Computed values

According to LDA, α-Co has a cell volume of 20.03 Å³, a number of atoms in the cell of 2 and a volume per atom of 10.01 Å³.

At the PET-OMat-S (machine-learned potential) level, LaAgPt2Al2 (space group Cccm, no. 66) shows a cell volume (Z = 4) of 457.4 Å³.

According to r²SCAN+rVV10, Mg2Fe2Se5 (space group C2, no. 5) has a cell volume of 869.0 Å³ and a number of formula units Z of 4.

At the r²SCAN+rVV10 level, NaAgF4 (space group I4/mcm, no. 140) shows a cell volume (24 atoms) of 306.5 Å³ and a volume per atom of 12.77 Å³.

At the HSE06 level, Hf4Fe3Ir (space group P4/mmm, no. 123) (remark: doubtful) shows a cell volume of 138.5 Å³ and a number of atoms in the cell of 8.

According to GFN1-xTB (tight binding), RhPd8 (space group I4/mmm, no. 139) has a cell volume of 282.6 Å³ and a number of formula units Z of 2.

At the HSE06 level, ScHfNi4Al2 (space group P-6m2, no. 187) shows a cell volume of 114.7 Å³ and a number of atoms in the cell of 8.

According to r2SCAN, ordered Sn0.5Ge0.5Si2N4 (space group Pm, no. 6) has a cell volume of 162.7 Å³ and a number of atoms in the cell of 14.

At the TPSS level, VNbO4 (space group P-4m2, no. 115) shows a cell volume of 61.08 Å³ and a number of formula units Z of 1.

At the r2SCAN level, HfZrPt (space group Pnma, no. 62) shows a cell volume of 246.8 Å³ and a number of atoms in the cell of 12.

At the r2SCAN level, KPtAg (space group P4/mmm, no. 123) shows a cell volume of 102.5 Å³ and a number of formula units Z of 1.

According to r2SCAN, Pb5Ga3F19 (space group I4cm, no. 108) has a cell volume of 1563 Å³, a number of formula units Z of 4 and a volume per atom of 14.47 Å³.

At the PET-OMAD-S (machine-learned potential) level, Tl2Ga2SeTe3 (space group Cmcm, no. 63) shows a cell volume of 912.5 Å³ and a number of formula units Z of 4.

At the r²SCAN+D3(BJ) level, ZnS (space group R-3m, no. 166) shows a cell volume (hexagonal axes) of 239.7 Å³ and a number of formula units Z of 6.

At the r2SCAN level, PdAl2 (space group Fm-3m, no. 225) shows a cell volume of 205.2 Å³ and a number of formula units Z of 4.

At the LDA level, PbSi3C (space group C2/m) shows a cell volume (Z = 4) of 348.7 Å³.

According to r2SCAN, Rb2NiNp3O12 (space group R-3m) has a cell volume (hexagonal axes) of 916.4 Å³ and a number of atoms in the cell of 54.

At the r2SCAN level, Ca2AuP (space group Fm-3m) shows a cell volume of 361.7 Å³, a number of atoms in the cell of 16 and a volume per atom of 22.61 Å³.

At the PBEsol level, Cu2OSe (space group I-42d, no. 122) shows a cell volume of 235.2 Å³, a number of formula units Z of 4 and a volume per atom of 14.70 Å³.

According to rSCAN, ScAlGe (space group P-62m) has a cell volume of 160.4 Å³ and a number of atoms in the cell of 9.

At the PBE level, K5AuO2I2 (space group Pbam, no. 55) shows a cell volume (20 atoms) of 584.6 Å³.

At the PBEsol level, ordered Hg0.75Mg0.25Se0.5Te0.5 (space group R3m, no. 160) shows a cell volume (hexagonal axes) of 747.5 Å³, a number of atoms in the cell of 24 and a volume per atom of 31.14 Å³.

According to r2SCAN, Na4ZnO3 (space group Cc, no. 9) has a cell volume of 469.4 Å³ and a number of formula units Z of 4.

At the SevenNet-l3i5 (machine-learned potential) level, CdAuGa (space group Pnma, no. 62) shows a cell volume (Z = 4) of 239.5 Å³.